Calculations on Zn4MnSe4Te [I-4] with PBEsol yield a unit cell volume of 475.6 Å³ and a number of formula units Z of 2.
With PET-OMat-S (machine-learned potential), we obtain for SiSe2 (silicon diselenide) [P21/c] a cell volume V (Z = 12) of 1021 Å³.
With PBE, we obtain for MgO [Pm-3n] a unit cell volume (Z = 6) of 178.2 Å³ and a volume per atom of 14.85 Å³.
With PBEsol, we obtain for Ti2Se [P4/nmm] a unit cell volume of 103.0 Å³ and a number of atoms in the cell of 6.
Calculations on In3Ga [Pm-3m] with BEEF-vdW yield a unit cell volume of 106.0 Å³ and a number of atoms in the cell of 4.
Calculations on MnFe3N4 [Amm2] with r²SCAN yield a cell volume of 149.8 Å³ and a number of formula units Z of 2.
With r²SCAN+rVV10, we obtain for MnPtO3 [Pnma] a unit cell volume of 211.6 Å³ and a number of formula units Z of 4.
Calculations on Rb2PuAs2O6 [P-3m1] with r²SCAN+U yield a cell volume of 227.7 Å³ and a number of atoms in the cell of 11.
Calculations on HfIr [P4/mmm] with AM05 yield a cell volume of 33.61 Å³, a number of formula units Z of 1 and a volume per atom of 16.81 Å³.
Calculations on LaScBr4Cl2 [Pm] with PBEsol yield a unit cell volume of 232.7 Å³ and a number of formula units Z of 1.
Calculations on Ti6SnBi2 [P-62m] with mBEEF yield a volume of the conventional unit cell (Z = 1) of 176.2 Å³.
Calculations on WP (tungsten phosphide) [P-6m2] with vdW-DF-C09 yield a conventional cell volume (2 atoms) of 28.95 Å³.
Calculations on UMgOs2 [Fm-3m] with PBE yield a unit cell volume of 281.8 Å³ and a number of formula units Z of 4.
With OFR2, we obtain for Au2CuSn [P4/mmm] a volume of the unit cell (4 atoms) of 68.48 Å³ and a volume per atom of 17.12 Å³.
Calculations on MoIrRh3Ni3 [P-4m2] with r²SCAN yield a cell volume V (Z = 1) of 102.7 Å³.
With PBE, we obtain for Si3Ge2Sn [P3m1] a volume of the unit cell (12 atoms) of 288.1 Å³ and a volume per atom of 24.01 Å³.
Calculations on Ga2AlNP2 [I-4m2] with r²SCAN yield a cell volume of 204.4 Å³, a number of atoms in the cell of 12 and a volume per atom of 17.04 Å³.
With r²SCAN, we obtain for ZnGaGeN3 [Cm] a cell volume (12 atoms) of 136.3 Å³.
Calculations on KBa3Ga5Se10Cl2 [P1] with r²SCAN+rVV10 yield a cell volume (Z = 1) of 580.2 Å³ and a volume per atom of 27.63 Å³.
Calculations on MoRu2 [Cmcm] with r²SCAN+rVV10 yield a unit cell volume (12 atoms) of 169.0 Å³ and a volume per atom of 14.08 Å³.
Calculations on TiVCP [P-3m1] with r²SCAN yield a cell volume of 94.00 Å³ and a number of formula units Z of 2.
With r²SCAN, we obtain for NbIn5Al [P4/mbm] a unit cell volume of 682.6 Å³ and a number of atoms in the cell of 28.
Calculations on ZnGeN2 [P-6m2] with rVV10 yield a unit-cell volume of 56.50 Å³, a number of formula units Z of 1 and a volume per atom of 14.13 Å³.
With r²SCAN+rVV10, we obtain for Si2H6S [Pbcn] a conventional cell volume of 976.3 Å³ and a number of atoms in the cell of 72.